When hexagonal NbNiZn [P6₃/mmc] is calculated with r2SCAN, the unscreened plasma energy of the conduction electrons is 4.73 eV, the lowest bare plasma energy over all polarisations is 2.82 eV, the energy of the lowest-lying plasmon is 16.94 eV, the localized surface plasmon resonance quality factor −ε1/ε2 at 633 nm is 0.12, the absorptance averaged over the solar spectrum in the opaque limit is 37 % and the visible transmittance T_vis at a film thickness of 10 nm is 14 %. We ran r2SCAN on BaNiCuZn [R3m] and found that its unscreened plasma energy of the conduction electrons is 3.91 eV, its lowest bare plasma energy over all polarisations is 2.24 eV, its energy of the lowest-lying plasmon is 7.65 eV, its localized surface plasmon resonance quality factor −ε1/ε2 at 633 nm is 0.46, its absorptance averaged over the solar spectrum in the opaque limit is 40 % and its visible transmittance T_vis at a film thickness of 10 nm is 37 %.